First-principles data

Rb2TbErTe4 in P2/m
functional: r2SCAN+rVV10
remark: 4f levels left out
formation energy relative to the convex hull: 0.0 meV/atom
density: 5.74 g/cm3

V3GaO8 in No. 8, -2.4% uniaxial strain along [010]
functional: PBEsol+SOC
largest local magnetic moment (spin contribution): 0.879 Bohr magnetons
maximum absolute local orbital moment: 0.018 Bohr magnetons

AcIO5 in No. 15
functional: r2SCAN+SOC
SOC-induced valence-band spin splitting: 0.00 meV
valence-band spin-splitting coefficient α: 0.00 eV Å
conduction-band spin splitting: 0.00 meV
conduction-band spin-splitting constant α: 0.00 eV Å

Cu3RhF9 in Cc
functional: r2SCAN+U
spin splitting between the valence band edges: 0.03 eV
energy separation between the spin-up and spin-down conduction band minima: 0.10 eV